Simulation summary

Formula & Space group & expt. & Theory & Remark & Result \\
\hline
orthorhombic PdSe₂ & - & density = 6.77 g/cm³ (distorted pyrite-type orthorhombic) & r2SCAN+rVV10 & - & mass density 6.69 g/cm³; E_compound − E_competing phases 9 meV/atom; cohesive energy 3.60 eV per atom; electronic DOS g(EF) 0.042 per eV per atom \\
a-(Al₂O₃)₀.₅₀₅(Lu₂O₃)₀.₂₉₇(SiO₂)₀.₁₉₈ & - & - & r2SCAN+rVV10 & a learned potential made the glass & ρ 5.29 g/cm³ \\
K₅TiWO₂F₁₁ & No. 8 & - & r2SCAN & - & mass density 3.14 g/cm³; cohesive energy 4.75 eV per atom \\
ordered Cs₀.₇₅K₀.₂₅Au & No. 123 & - & r2SCAN+rVV10 & - & mass density 7.34 g/cm³; cohesive energy 2.61 eV per atom \\
TaZrCo₄Mo₂ & No. 115 & - & r2SCAN & - & mass density 10.65 g/cm³; average nearest-neighbor distance 2.587 angstrom; lattice parameter a 4.250 angstrom; unit-cell parameter c 6.042 angstrom; mean distance d_avg of the 8 nearest atoms from the Zr site 2.638 angstrom \\
Ba₅ScTi₄O₁₅ & No. 8 & - & r2SCAN & - & mass density 5.80 g/cm³ \\
Ca₂Mg₄Te₅S & No. 12 & - & PBEsol & - & mass density 4.505 g/cm³; average nearest-neighbor distance 2.885 angstrom; lattice parameter a 21.84 angstrom; b 4.182 angstrom; unit-cell parameter c 7.244 angstrom; ∠(a, c) of the conventional cell 109.2 deg \\
a-(SiO₂)₀.₉₅₈(Ta₂O₅)₀.₀₄₂ & - & - & a learned potential & - & ρ 2.589 g/cm³; atomic number density 65.000 atoms/nm³; mean cation coordination number 4.082 \\
Hf₃Mn₂GaN & No. 74 & - & r2SCAN & - & mass density 11.29 g/cm³; cohesive energy 5.57 eV per atom; electronic DOS g(EF) 0.486 per eV per atom \\
Pt₉Si & No. 129 & - & r2SCAN & - & mass density 18.97 g/cm³; E_compound − E_competing phases 30 meV/atom; cohesive energy 5.79 eV per atom; electronic DOS g(EF) 1.09 per eV per atom \\
CuSi2 & Pmma & - & r2SCAN & - & mass density 3.98 g/cm³; E_compound − E_competing phases 46 meV/atom; electronic DOS g(EF) 0.12 per eV per atom \\
K₄LaNp₃O₁₂ & No. 12 & - & r2SCAN+U & - & mass density 6.14 g/cm³ \\
YFe₃ & No. 166 & - & r2SCAN & - & mass density 6.75 g/cm³; E_compound − E_competing phases 28 meV/atom; cohesive energy 4.52 eV per atom; electronic DOS g(EF) 0.58 per eV per atom \\
Sr₂YSbO₆ & No. 148 & - & r2SCAN & - & mass density 5.67 g/cm³ \\
BaLaGaO₄ & No. 19 & - & r2SCAN & - & mass density 6.34 g/cm³; E_compound − E_competing phases -18 meV/atom; cohesive energy 5.85 eV per atom \\
BeIn₂S₄ & No. 121 & - & r2SCAN+rVV10 & - & mass density 3.88 g/cm³; E_compound − E_competing phases 29 meV/atom; cohesive energy 3.93 eV per atom \\